Computed values

At the r2SCAN+rVV10 level, BaSrTiS4 in P21/m shows a hull distance of 20 meV per atom, a crystal binding energy relative to isolated atoms of 5.16 eV/atom and a crystal density of 3.56 g cm⁻³.
At the r2SCAN+rVV10 level, Tl$_{2}$GeSe$_{3}$ in P$\bar{1}$, triclinic shows a shear modulus of 8.4 GPa, an E-modulus of 22.3 GPa, a transverse contraction ratio of 0.33, a crystal density of 6.86 g cm⁻³, a B of 21.2 GPa and a universal elastic anisotropy (A$_{U}$) of 3.9. Experimentally, it has a density of 6.81 g/cm³ (triclinic, X-ray density).
According to r2SCAN+rVV10, Pr$_{5}$C$_{2}$Br$_{9}$ in P2$_{1}$/c, monoclinic (remark: 4f levels left out) has a hull distance of 4 meV per atom and a crystal density of 5.02 g cm⁻³.
According to hybrid DFT (HSE06), Sr on Ga's site in Sr3Ga2O6 in I4/mmm has a transition level (+1/-1) above E$_{v}$ of 0.91 eV and a transition level (+1/-1) below E$_{c}$ of 1.94 eV.
At the DFT (PBEsol) level, a (110) film of SnAs (about 12 Å thick, with Al for the outermost Sn) shows a nearest-neighbor distance averaged over all atoms of 2.654 Å, a vertical distance between the top and bottom atoms of 10.01 Å and a d$_{NN}$ between a substituted site and the rest of the film of 2.496 Å.
At the hybrid DFT (HSE06) level, CdInSbTe in Pca2$_{1}$, orthorhombic shows a calculated E$_{g}$ of 1.0 eV.
At the DFT (r2SCAN) level, Hf2NbCo2 in Immm shows an imaginary dielectric function ε$_{2}$ (interband only) at 3 eV of 17 and an imaginary dielectric function ε$_{2}$ (interband only) at 5 eV of 8.9.
At the DFT (r2SCAN) level, NaY(SeO3)2 in Pna21 shows a density of states effective mass for electrons of 5.1 m₀, an effective density of states at the conduction band edge at 300 K of 2.9e+20 per cm³, a gap to the next-higher conduction band of 0.00 eV, an effective mass of holes of 4.1 m₀, a hole DOS mass m$_{dh}$ of 5.4 m₀ and an effective density of states at the valence band edge at 300 K of 3.2e+20 per cm³.
At the DFT (r2SCAN) level, Na$_{2}$PbO$_{3}$ in C2/m, monoclinic shows an average Na Bader charge of 0.87 e, an average Pb Bader charge of 2.02 e and an average O Bader charge of -1.25 e.
According to DFT (r2SCAN), Sr$_{4}$ZnIn$_{3}$ in P4/mmm, tetragonal has a N(E$_{F}$) of 0.56 per eV per atom.
According to r2SCAN+rVV10, IrGe (011) grown on LiI (111), lattice match 2 has a minimum distance across the interface d$_{min}$ of 2.58 Å and an interfacial dipole shift of 0.820 eV.
At the r2SCAN+rVV10 level, the (11$\bar{2}$2) surface plane of Sc$_{5}$Bi$_{3}$ in P6$_{3}$/mcm, hexagonal shows an electron work function of 3.5 eV.
At the r2SCAN+D3(BJ) level, a sheet of Hf$_{2}$STe$_{3}$ in C2/m, monoclinic (3 monolayers) shows an energy of cleavage of 0.3 J/m^2.
According to SOGGA, MgCu$_{2}$Ga in P4/mmm, tetragonal has a single-crystal elastic constant C13 of 94.38 GPa, a single-crystal elastic constant C33 of 111.5 GPa, a single-crystal elastic constant C44 of 68.46 GPa, a Voigt-Reuss-Hill Poisson ratio ν$_{VRH}$ of 0.327, a longitudinal acoustic velocity (polycrystalline average) of 4.824 km s⁻¹ and a polycrystalline transverse sound velocity of 2.448 km s⁻¹.
According to DFT (r2SCAN), CaFeZnP in P4/nmm, tetragonal has a bulk modulus B of 56 GPa.
According to hybrid DFT (HSE06), the W$_{\mathrm{Hf}}$–Zr$_{\mathrm{Hf}}$ center in baddeleyite-type HfO$_{2}$ (remark: some electrons of W_Hf–Zr_Hf(-3) may be the host's own; shallow levels aren't counted) has a lowest stable charge state q$_{min}$ of -3 e.
At the r2SCAN+U level, SrMn(SeO3)2 in P21/c shows an electric field gradient V$_{zz}$ at Sr of 3.45 ×10²¹ V/m², a (V$_{xx}$ − V$_{yy}$)/V$_{zz}$ at the Sr site of 0.62, a magnitude of the Sr quadrupole coupling constant of 25.5 MHz, a maximum strontium nuclear quadrupole resonance (NQR) frequency of 4.11 MHz, an electric field gradient V$_{zz}$ at Mn of 3.42 ×10²¹ V/m² and a (V$_{xx}$ − V$_{yy}$)/V$_{zz}$ at the Mn site of 0.28.
According to DFT (LDA), Pt$_{2}$Cu$_{2}$Al in I4/mmm, tetragonal (remark: doubtful: it includes the strain energy of another functional's geometry) has a formation energy from the elements of -0.5 eV/atom.
According to PET-OMat-S (machine-learned potential), AgHg$_{2}$InSe$_{3}$S in Cm, monoclinic has a formation energy from the elements of -0.3 eV/atom.
According to HSE06+D3, CuCN in P6mm, hexagonal (remark: without LO-TO splitting) has a highest-frequency Γ mode without LO–TO splitting of 2340 cm^-1.
At the DFT (r2SCAN) level, Ca$_{2}$CuZn$_{2}$As$_{3}$ in P6$_{3}$/mmc, hexagonal shows a ν of the strongest IR band of 194 cm^-1, an infrared intensity I$_{IR}$ of the strongest IR-active phonon of 1117 km/mol, a total integrated IR intensity of 2400 km/mol and an ω$_{LO}$,max of 245 cm^-1.
According to rev-vdW-DF2, the (001) surface plane of Ta$_{10}$Nb in C2/m, monoclinic (14.2 Å slab) has a mean density of states in a window of roughly ±0.2 eV centred on E$_{F}$ of 1.188 states/eV per atom.
At the DFT (r2SCAN) level, LaCuZnIn in F$\bar{4}$3m, cubic shows an imaginary dielectric function ε$_{2}$ (interband only) at 3 eV of 11 and an imaginary dielectric function ε$_{2}$ (interband only) at 5 eV of 7.5.
At the hybrid DFT (HSE06) level, Sc$_{2}$SiO$_{5}$ in P$\bar{1}$, triclinic shows a calculated E$_{g}$ of 5.9 eV.
According to HISS, the (100) surface of YAgS2 in C2 (16.6 Å film) has a conduction band minimum below the vacuum level of 4.2 eV.
According to r2SCAN+U, CaLaMnNbO$_{6}$ in Pc, monoclinic has a minimum Nb–O interatomic distance of 1.98 Å, a minimum Mn–O interatomic distance of 2.15 Å, a minimum Ca–O interatomic distance of 2.35 Å and a minimum La–O interatomic distance of 2.37 Å.
According to RPBE, V$_{6}$O$_{13}$ in C2/m, monoclinic (remark: it relaxed far from the starting structure) has a spin magnetic moment of V of 0.81 μ_B and a spin magnetic moment of O of 0.13 μ_B.
According to HSE06 + SOC, electrons in BiS$_{2}$ in P2$_{1}$, monoclinic has a (S²σ/τ)_max at T = 600 K subject to abs(S) ≥ 100 μV/K of 15 ×10¹⁰ W/(m K² s).
According to hybrid DFT (HSE06), the O$_{\mathrm{i}}$ defect in Ca$_{2}$SiB$_{2}$O$_{7}$ in P$\bar{4}$2$_{1}$m, tetragonal has a double donor level (+2/+1) above E$_{v}$ of 0.41 eV, a double donor level (+2/+1) below E$_{c}$ of 7.31 eV, a donor level (+1/0) above E$_{v}$ of 0.93 eV, a donor level (+1/0) below E$_{c}$ of 6.79 eV, an acceptor level (0/-1) above E$_{v}$ of 2.52 eV and an acceptor level (0/-1) below E$_{c}$ of 5.20 eV.
According to DFT (r2SCAN), CaRhAlSi$_{2}$ in I$\bar{4}$m2, tetragonal has a shear modulus of 65.8 GPa, an E-modulus of 166 GPa, a transverse contraction ratio of 0.26, a crystal density of 4.43 g cm⁻³, a B of 113 GPa and a universal elastic anisotropy (A$_{U}$) of 0.15.
At the DFT (r2SCAN) level, L21 YAg$_{2}$In shows an imaginary dielectric function ε$_{2}$ (interband only) at 3 eV of 10 and an imaginary dielectric function ε$_{2}$ (interband only) at 5 eV of 7.6.
At the DFT (r2SCAN) level, the (100) surface plane of cubic diamond (C) shows a γ$_{surf}$ of 5.2 J/m^2. Measurements on C (diamond, Fd-3m) find a surface energy of 5 J/m² (freshly cleaved, rounded value).